Calculated properties

crystal & case & method & remark & result \\
\hline
Sr20Ti20O60 glass & oxygen interstitial (O_i), averaged over sites & HSE06 & this method failed its lab check; a learned potential made the glass & defect U_eff, charge state 0 1.16 eV; defect U_eff, charge state -1 -1.00 eV \\
amorphous ZrSiO4 & C on Si's site, mean over sites & HSE06 & this method failed its lab check; a learned potential made the glass; only 3 of 6 sites gave a value & defect U_eff, charge state -1 -1.91 eV \\